Calculated properties

formula  space group  theory  result
SrMg6In2  P4/mmm  PET-OMat-S (machine-learned potential)  unit cell volume (9 atoms) 236.1 Å³
SrAg2S2  P-3m1  DFT (PBEsol)  unit cell volume (5 atoms) 106.4 Å³
ScRuRh2B  P4/mmm  OFR2  volume of the conventional unit cell (Z = 1) 67.94 Å³
BaZn2Bi2  I4/mmm  DFT (r2SCAN)  unit cell volume (Z = 2) 283.7 Å³; volume per atom 28.37 Å³
HfCu  P4/nmm  DFT (r2SCAN)  cell volume (4 atoms) 66.72 Å³
phenacite-type lithium tungsten oxide  -  MS2  volume of the unit cell (hexagonal axes, Z = 18) 1696 Å³
BaCa2PSb  P4mm  hybrid DFT (HSE06)  cell volume V 191.5 Å³; number of atoms in the cell 5
CsCaP  P63/mmc  r2SCAN+rVV10  unit cell volume 223.6 Å³; number of atoms in the cell 6
ScTi3Ni8  R3m  DFT (r2SCAN)  cell volume (hexagonal axes, Z = 3) 451.6 Å³
NbWB2  Amm2  DFT (PBE)  cell volume (8 atoms) 87.44 Å³; volume per atom 10.93 Å³
ZrTiSi2  Pmc21  r2SCAN+rVV10  volume of the unit cell 129.9 Å³; number of formula units Z 2
Sc2O  P63mc  SevenNet-l3i5 (machine-learned potential)  cell volume (6 atoms) 91.16 Å³; volume per atom 15.19 Å³